First-principles data

* Cs₃Cu₃As₂ (R3̄m): r²SCAN+rVV10 cesium 5p occupation number per atom 6.0, barycentre of the filled part of the Cs 5p band referenced to the valence band edge Ev -9.44 eV, copper 3d occupation number per atom 9.8, barycentre of the filled part of the Cu 3d band referenced to the valence band edge Ev -1.83 eV, arsenic 4s occupation number per atom 1.7, barycentre of the filled part of the As 4s band referenced to the valence band edge Ev -10.14 eV
* ReB2-type RuB₂: r2SCAN unscreened intraband plasma energy 3.76 eV, unscreened plasma energy (minimum over polarisation directions) 2.27 eV, solar absorptance αs (opaque) 51 %, VLT (10 nm film) 22 %, width of the photon-energy range with hyperbolic dispersion 0.00 eV, absorptive part ε2 of the interband dielectric function averaged from 800 to 2500 nm 24
* KSi₂P₃ (111̄) surface (C2/c), 2 P termination above Si and 2 P, from the bulk band edges: r2SCAN valence band maximum below the vacuum level 4.68 eV
* SrMgAg₂Ge (Imm2): r2SCAN reflectance at 450 nm 57 %, reflectance at 550 nm 52 %, reflectance at 633 nm 51 %, reflectance at 650 nm 52 %
* Ni6Cu5As (Immm): r2SCAN unscreened intraband plasma energy 4.64 eV, unscreened plasma energy (minimum over polarisation directions) 3.94 eV, Q_LSP (−ε′/ε″) at 633 nm 0.46, solar absorptance αs (opaque) 35 %, VLT (10 nm film) 27 %, width of the photon-energy range with hyperbolic dispersion 0.00 eV
* BaPd₄Au₈ (I4/mmm): r2SCAN Ba-site Vzz 1.57 ×10²¹ V/m², quadrupole asymmetry parameter for barium 0.00, modulus of the barium nuclear quadrupole coupling e²Qq/h 8.93 MHz, highest pure quadrupole resonance frequency of barium 4.47 MHz, Pd-site Vzz -5.46 ×10²¹ V/m², quadrupole asymmetry parameter for palladium 0.71
* C21H15BiO6 (R3): r²SCAN+rVV10 bulk modulus B0 16 GPa
* TiIrAu (Cmcm): r2SCAN imaginary part of the dielectric constant due to interband transitions at 0.5 eV 31, imaginary part of the dielectric constant due to interband transitions at 0.75 eV 19, imaginary part of the dielectric constant due to interband transitions at 1 eV 23, imaginary part of the dielectric constant due to interband transitions at 1.25 eV 24, imaginary part of the dielectric constant due to interband transitions at 1.5 eV 38, imaginary part of the dielectric constant due to interband transitions at 2 eV 27
* ordered Sn₀.₂Si₀.₈C (I4̄m2): PBEsol (remark: doubtful) mean clamped-ion dielectric constant 7.615, average κL at 300 K 146.8 W/m-K, κL (⊥ c, 300 K) 184.8 W/m-K, average lattice thermal conductivity of the isotopically pure crystal at 300 K 180.9 W/m-K, directionally averaged long-wavelength refractive index 2.760
* Mn₂(PO₄)(P₂O₇) (P1̄): r²SCAN+U manganese 3d occupation number per atom 4.8, barycentre of the filled part of the Mn 3d band referenced to the valence band edge Ev -4.31 eV, phosphorus 3p occupation number per atom 1.1, barycentre of the filled part of the P 3p band referenced to the valence band edge Ev -6.03 eV, oxygen 2p occupation number per atom 5.0, barycentre of the filled part of the O 2p band referenced to the valence band edge Ev -3.77 eV
* FrNaHgSe₂ (Cmme): r²SCAN+rVV10 convex hull distance ΔE_hull 0.0 meV per atom, theoretical density 6.04 g/cm^3, formation enthalpy with spin-orbit coupling -0.991 eV/atom
* P42/mnm SnO2(100) on Fm-3m SrTe(100): r²SCAN+rVV10 with HSE06 band edges VBM of SnO₂ relative to SrTe -2.71 eV, CBM of SnO₂ relative to SrTe -2.05 eV
* Zr5Ga3 (I4/mcm), (411) surface, slab: large: r2SCAN energy of fluorine adsorption with the regularized-restored SCAN (r²SCAN) functional -3.144 eV
* Nd₂Bi (I4/mmm): r²SCAN+rVV10 unscreened intraband plasma energy 2.96 eV, unscreened plasma energy (minimum over polarisation directions) 1.92 eV, lowest plasmon energy ħω_pl 13.01 eV, solar absorptance αs (opaque) 53 %, VLT (10 nm film) 31 %, width of the photon-energy range with hyperbolic dispersion 0.00 eV
* Y₅Ge₃ (P6₃/mcm), T = 300 K: r2SCAN frequency at which the normalised accumulated lattice thermal conductivity reaches 50% 65 cm-1, frequency at which the normalised accumulated lattice thermal conductivity reaches 90% 141 cm-1
* Pb2GeSi9 (P3m1): PBEsol lowest Γ-point phonon frequency excluding acoustic modes (imaginary reported as negative) 25.90 cm-1